Computed values

A vacancy on the Se sublattice in tetragonal Sr4Se3S (space group P4/mmm, No. 123) (1c lattice site at (0.5, 0.5, 0) in reduced coordinates) was studied in r2SCAN+rVV10 with HSE06 band edges (remark: further charges may be stable), where its (+2/+1) defect level above the top of the valence band equals 1.32 eV, its (+2/+1) defect level below the bottom of the conduction band equals 1.78 eV, its (+1/0) defect level above the top of the valence band equals 2.60 eV and its (+1/0) defect level below the bottom of the conduction band equals 0.51 eV.